DFT results

compound & space group & system & functional & result \\
\hline
As$_4$Mg$_{11}$Se$_5$ & #119 & gap: HSE06, wavelength: 589, thickness: 500 & r2SCAN with independent particles and HSE06's gap & spread in the absorption edge across light polarizations 0.35 eV; absorption coefficient at 589 nm 0.00 per μm; maximum theoretical power conversion efficiency (PCE) of a solar absorber layer 500 nm thick 11.6 %; ion-clamped dielectric constant within the independent-particle approximation (IPA) 5.64 \\
Ag31Cu(SO4)8Te8 & R3 & gap: HSE06, wavelength: 589, thickness: 500 & r2SCAN with independent particles and HSE06's gap & spread in the absorption edge across light polarizations 0.12 eV; absorption coefficient at 589 nm 0.35 per μm; maximum theoretical power conversion efficiency (PCE) of a solar absorber layer 500 nm thick 13.5 %; ion-clamped dielectric constant within the independent-particle approximation (IPA) 5.77 \\
Ga$_2$SiTe & #122 & - & r2SCAN+rVV10 with independent particles and HSE06's gap & spread in the absorption edge across light polarizations 0.12 eV; ion-clamped dielectric constant within the independent-particle approximation (IPA) 11.44; maximum theoretical power conversion efficiency (PCE) of a solar absorber layer 500 nm thick 17.2 %; absorption coefficient at 589 nm 2.48 per μm \\
O$_9$Ta$_2$V$_4$ & #15 & - & r2SCAN+U with independent particles and r2SCAN+U's gap & spread in the absorption edge across light polarizations 0.08 eV; ion-clamped dielectric constant within the independent-particle approximation (IPA) 7.69; absorption coefficient at 589 nm 30.43 per μm; maximum theoretical power conversion efficiency (PCE) of a solar absorber layer 50 nm thick 19.1 % \\